Computed values

Within DFT-r2SCAN, As₄Nd₂O₉ in P1̄ (remark: without LO-TO splitting) is found to have an ω_max(Γ) of 836 cm^-1.
C6H16FeN2O6P2 in P-1 was studied in r2SCAN+rVV10, where its hole effective mass at 7° from the a axis equals 13 m0 and its m_h* (14° from b*) equals 28 m0.